Calculated properties

- LiErO2 (space group P2_1/c), calculated at 600 K: r²SCAN frequency below which heat is carried (50%) 56 cm-1, frequency below which heat is carried (90%) 256 cm-1
- CuBSe2 (space group C2/m), calculated at 600 K: r²SCAN frequency below which heat is carried (50%) 63 cm-1